Li2MgPdO3 (Pmmm) by DFT-r2SCAN => density 4.47 g/cm³, energy above competing phases 33 meV/atom, cohesive energy 4.38 eV/atom
CdPd2F6 (I4_1/amd, #141) by DFT-r2SCAN => density 5.15 g/cm³, cohesive energy 3.31 eV/atom
LiMgF3 (R-3) by DFT-r2SCAN => density 2.90 g/cm³, cohesive energy 4.73 eV/atom
ideal beta-cristobalite BeF2 by r²SCAN+rVV10 => density 1.73 g/cm³, cohesive energy 5.37 eV/atom; vs measured: cohesive energy 359.4 kcal/mol, or 5.195 eV per atom (β-cristobalite); BeF2 (amorphous, vitreous): density 2 g/cm³
KMo2OF5 (I222, #23) by DFT-r2SCAN => density 4.07 g/cm³, energy above competing phases 141 meV/atom, cohesive energy 4.62 eV/atom
Be3As2 (I-42d, #122) by DFT-r2SCAN => density 3.98 g/cm³, energy above competing phases -30 meV/atom, cohesive energy 3.60 eV/atom
Na2CN2 (C2/m) by DFT-r2SCAN => density 2.24 g/cm³, energy above competing phases -161 meV/atom, cohesive energy 4.45 eV/atom
Ba3AsO (Pnma, #62) by r²SCAN+rVV10 => density 5.67 g/cm³, cohesive energy 4.26 eV/atom, states at Fermi level 0.707 per eV per atom
NaRuO2 (C2/m, #12) by DFT-r2SCAN => density 6.02 g/cm³, energy above competing phases 62 meV/atom, cohesive energy 4.57 eV/atom
Tl2AgCuI4 (I-42m) by DFT-r2SCAN => density 6.79 g/cm³, energy above competing phases 26 meV/atom, cohesive energy 2.48 eV/atom
SnO(SO4) (C2/c, #15) by r²SCAN+rVV10 => density 4.23 g/cm³, cohesive energy 4.54 eV/atom
LaCo9Si4 (I4/mcm, #140) by DFT-r2SCAN => density 7.49 g/cm³, energy above competing phases -15 meV/atom, cohesive energy 5.04 eV/atom, states at Fermi level 0.39 per eV per atom
PdTeSe (P2_13, #198) by DFT-r2SCAN => density 7.67 g/cm³, energy above competing phases 38 meV/atom, cohesive energy 3.26 eV/atom, states at Fermi level 0.59 per eV per atom
LiSbSe2 (P-3m1, #164) by r²SCAN+rVV10 => density 5.17 g/cm³, energy above competing phases 36 meV/atom, cohesive energy 3.14 eV/atom
Li3Sr3H7F2 (P4/mmm, #123) by DFT-r2SCAN => density 3.31 g/cm³, energy above competing phases 19 meV/atom, cohesive energy 3.18 eV/atom
DyRhGe2 (Immm, #71) by DFT-r2SCAN => density 9.11 g/cm³, energy above competing phases -15 meV/atom, states at Fermi level 0.25 per eV per atom
Zr2BeAs2 (P-6m2, #187) by DFT-PBE => density 6.57 g/cm³, energy above competing phases 96 meV/atom, cohesive energy 5.26 eV/atom, states at Fermi level 0.28 per eV per atom
Li5Mn3F12 (P-1, #2) by DFT-r2SCAN => density 3.43 g/cm³, energy above competing phases 21 meV/atom, cohesive energy 4.42 eV/atom
Zr5SiBi3 (P6_3/mcm, #193) by r²SCAN+rVV10 => density 9.37 g/cm³, energy above competing phases -5 meV/atom, cohesive energy 5.35 eV/atom, states at Fermi level 0.45 per eV per atom
BaZnO2 (I-42d) by DFT-r2SCAN => density 6.19 g/cm³, energy above competing phases 92 meV/atom, cohesive energy 4.47 eV/atom
Cs2CoO2 (I4/mmm, #139) by r²SCAN+rVV10 => density 4.56 g/cm³, energy above competing phases 50 meV/atom, cohesive energy 3.78 eV/atom
SrBiO2Cl (Cmmm, #65) by r²SCAN+rVV10 => density 6.05 g/cm³, energy above competing phases 34 meV/atom, cohesive energy 4.56 eV/atom
RbBaCu2Te4 (P4mm, #99) by DFT-r2SCAN => density 5.85 g/cm³, energy above competing phases 39 meV/atom, cohesive energy 3.27 eV/atom, states at Fermi level 0.27 per eV per atom
YAlSi (I4_1md, #109) by DFT-r2SCAN => density 3.93 g/cm³, cohesive energy 4.80 eV/atom, states at Fermi level 0.069 per eV per atom